Calculated properties

crystal; symmetry; theory; remark; result
L10 NiPt; P4/mmm, No. 123; HSEsol; -; "conventional cell volume 26.26 Å³; number of atoms in the cell 2; volume per atom 13.13 Å³"
LaPd2B2C; I4/mmm; MS-PBEl; -; cell volume V (12 atoms) 160.3 Å³
Sn2Ge5C; P3m1; DFT (r2SCAN); -; "cell volume 179.9 Å³; number of formula units Z 1"
CdAl4N4Te; R3m; DFT-PBEsol; -; unit cell volume (hexagonal axes, Z = 3) 424.9 Å³
cubic SrF2; Fm-3m; DFT (r2SCAN); -; "volume of the conventional unit cell 194.2 Å³; number of formula units Z 4"
Hg4SeTe3; P-4m2, No. 115; DFT-PBEsol; doubtful: two programs disagree under PBEsol; "unit-cell volume 264.3 Å³; number of formula units Z 1"
TiCo5; Cmmm, No. 65; MACE-MPA-0 (machine-learned potential); -; "cell volume V (Z = 2) 138.6 Å³; volume per atom 11.55 Å³"
Ir2Pb5; C2/c; HSE12s; -; unit cell volume (28 atoms) 676.9 Å³
LuNiAl2; Cmcm, No. 63; DFT-PBEsol; -; "cell volume (16 atoms) 264.6 Å³; volume per atom 16.54 Å³"
Sr3Ta5O15; P4/mbm, No. 127; DFT (r2SCAN); -; unit-cell volume (Z = 2) 613.2 Å³
Ba3Mg2Cu2Bi4; P-3m1, No. 164; hybrid DFT (HSE06); -; "unit cell volume 355.7 Å³; number of formula units Z 1"
CsCuHfTe3; Cmcm, No. 63; r2SCAN+rVV10; -; conventional cell volume (Z = 4) 757.9 Å³
HfZrTaN3; P3m1, No. 156; r2SCAN+SOC; -; "volume of the conventional unit cell 136.8 Å³; number of atoms in the cell 12"
C15 YIr2; -; DFT (r2SCAN); -; "unit-cell volume 428.4 Å³; number of atoms in the cell 24"
AlSi8As; Pmn21, No. 31; r2SCAN+rVV10; -; unit cell volume (Z = 2) 413.0 Å³
GaAl6Sb7; R3m; DFT-PBEsol; -; "volume of the conventional unit cell (hexagonal axes) 1222 Å³; number of atoms in the cell 42"